Computed values

Task: estimate the r2SCAN result for cubic MnPtZn₂ (space group Fm-3m).
Answer: sizes of spin moments (with spin-orbit coupling, Mn) 3.91 μB and net spin moment (with spin-orbit coupling) 3.89 μB per formula unit

Task: estimate the r2SCAN result for tetragonal CeLiOSb (space group P4/nmm).
Answer: sizes of spin moments (with spin-orbit coupling, Ce) 0.59 μB

Q: What does r2SCAN+rVV10 give for monoclinic Cr₂Rb₂Te₆U (space group C2/m)?
A: The sizes of spin moments (with spin-orbit coupling, Cr) is 3.22 μB, the sizes of spin moments (with spin-orbit coupling, U) is 2.04 μB and the net spin moment (with spin-orbit coupling) is 7.94 μB per formula unit.

Task: estimate the r2SCAN result for orthorhombic B₂FeHf₂ (space group Cmmm).
Answer: sizes of spin moments (with spin-orbit coupling, Fe) 1.57 μB

Q: What does r2SCAN give for tetragonal Al₂Co₂Mn₂NiPt (space group P-4m2)?
A: The sizes of spin moments (with spin-orbit coupling, Mn) is 3.45 μB, the sizes of spin moments (with spin-orbit coupling, Co) is 1.40 μB, the sizes of spin moments (with spin-orbit coupling, Ni) is 0.66 μB, the sizes of spin moments (with spin-orbit coupling, Pt) is 0.21 μB and the net spin moment (with spin-orbit coupling) is 10.02 μB per formula unit.

Task: estimate the r2SCAN+rVV10 result for monoclinic CeK₂SnTe₄ (space group P2/m).
Answer: sizes of spin moments (with spin-orbit coupling, Ce) 0.74 μB and net spin moment (with spin-orbit coupling) 0.47 μB per formula unit

Q: What does r2SCAN give for cubic K₂LaO₆Pu (space group Fm-3m)?
A: The sizes of spin moments (with spin-orbit coupling, Pu) is 1.08 μB.

Task: estimate the r2SCAN result for orthorhombic CoIr₂Nb (space group Cmcm).
Answer: sizes of spin moments (with spin-orbit coupling, Co) 1.41 μB

Task: estimate the r2SCAN+U result for orthorhombic BiCoFeO₅ (space group Pbam).
Answer: sizes of spin moments (with spin-orbit coupling, Fe) 3.72 μB

Task: estimate the r2SCAN+rVV10 result for orthorhombic RbSe₅U₂ (space group Immm).
Answer: sizes of spin moments (with spin-orbit coupling, U) 1.58 μB

Task: estimate the r2SCAN+rVV10 result for orthorhombic KPdPu₂Se₄ (space group Cmcm).
Answer: sizes of spin moments (with spin-orbit coupling, Pd) 0.25 μB, sizes of spin moments (with spin-orbit coupling, Pu) 4.49 μB and net spin moment (with spin-orbit coupling) 8.90 μB per formula unit

Task: estimate the r2SCAN+U result for monoclinic Br₅Cs₂FU (space group Cm).
Answer: sizes of spin moments (with spin-orbit coupling, U) 1.50 μB and net spin moment (with spin-orbit coupling) 1.89 μB per formula unit

Task: estimate the r2SCAN+rVV10 result for monoclinic Ag₃Ba₂S₆U (space group C2/m).
Answer: sizes of spin moments (with spin-orbit coupling, U) 1.09 μB

Task: estimate the r2SCAN+U+rVV10 result for triclinic CuO₈Re₂ (space group P-1).
Answer: sizes of spin moments (with spin-orbit coupling, Cu) 0.76 μB and net spin moment (with spin-orbit coupling) 1.00 μB per formula unit

Q: What does r2SCAN+rVV10 give for monoclinic Pb₃Se₈U₂ (space group C2/m)?
A: The sizes of spin moments (with spin-orbit coupling, U) is 1.25 μB.

Task: estimate the r2SCAN+U+rVV10 result for rhombohedral Br₈Co₂CsPu (space group R-3).
Answer: sizes of spin moments (with spin-orbit coupling, Co) 2.57 μB and sizes of spin moments (with spin-orbit coupling, Pu) 4.64 μB

Task: estimate the r2SCAN result for tetragonal CrPd₁₂Sn₃ (space group P4/mmm).
Answer: sizes of spin moments (with spin-orbit coupling, Cr) 3.36 μB

Q: What does r2SCAN+rVV10 give for tetragonal FrLiMnS₂ (space group I-4m2)?
A: The sizes of spin moments (with spin-orbit coupling, Mn) is 4.09 μB.

Q: What does r2SCAN give for triclinic Cu₅Mo₃O₃₀Sr₁₀W₂ (space group P-1)?
A: The sizes of spin moments (with spin-orbit coupling, Cu) is 0.67 μB.

Task: estimate the r2SCAN+U result for triclinic NiO₂₄P₆W₃ (space group P1).
Answer: sizes of spin moments (with spin-orbit coupling, Ni) 1.75 μB and net spin moment (with spin-orbit coupling) 0.09 μB per formula unit

Task: estimate the r2SCAN result for Gd2PuO6 (space group Immm).
Answer: sizes of spin moments (with spin-orbit coupling, Gd) 6.82 μB, sizes of spin moments (with spin-orbit coupling, Pu) 2.04 μB and net spin moment (with spin-orbit coupling) 15.85 μB per formula unit

Task: estimate the r2SCAN+U result for triclinic Br₈Li₂PuSr (space group P-1).
Answer: sizes of spin moments (with spin-orbit coupling, Pu) 3.83 μB and net spin moment (with spin-orbit coupling) 3.86 μB per formula unit

Task: estimate the r2SCAN result for monoclinic HfK₂NpS₄ (space group P2/m).
Answer: sizes of spin moments (with spin-orbit coupling, Np) 3.42 μB

Q: What does r2SCAN+U give for monoclinic Ge₂HgNiO₆ (space group C2/c)?
A: The sizes of spin moments (with spin-orbit coupling, Ni) is 1.72 μB.

Task: estimate the r2SCAN+U result for tetragonal NiO₆PdU (space group P4₂nm).
Answer: sizes of spin moments (with spin-orbit coupling, Ni) 1.67 μB

Q: What does r2SCAN give for cubic BiGdNi (space group F-43m)?
A: The sizes of spin moments (with spin-orbit coupling, Gd) is 7.03 μB.

Task: estimate the r2SCAN result for rhombohedral Hf₂Mn₉Ta (space group R-3m).
Answer: sizes of spin moments (with spin-orbit coupling, Hf) 0.18 μB

Task: estimate the r2SCAN+U result for K2NpF6 (space group Immm).
Answer: sizes of spin moments (with spin-orbit coupling, Np) 2.49 μB and net spin moment (with spin-orbit coupling) 2.89 μB per formula unit

Q: What does r2SCAN give for monoclinic O₆RuSr₂Tl (space group C2/m)?
A: The sizes of spin moments (with spin-orbit coupling, Ru) is 1.58 μB.

Q: What does r2SCAN+rVV10 give for trigonal AmBi₃Ce₂ (space group P-3m1)?
A: The sizes of spin moments (with spin-orbit coupling, Ce) is 0.89 μB, the sizes of spin moments (with spin-orbit coupling, Am) is 6.21 μB and the net spin moment (with spin-orbit coupling) is 8.10 μB per formula unit.

Q: What does r2SCAN+U give for Np(PO4)F (space group Pnma)?
A: The sizes of spin moments (with spin-orbit coupling, Np) is 2.47 μB.

Task: estimate the r2SCAN result for orthorhombic PdPt₆Rh₅ (space group Immm).
Answer: sizes of spin moments (with spin-orbit coupling, Pd) 0.14 μB, sizes of spin moments (with spin-orbit coupling, Pt) 0.18 μB and net spin moment (with spin-orbit coupling) 3.09 μB per formula unit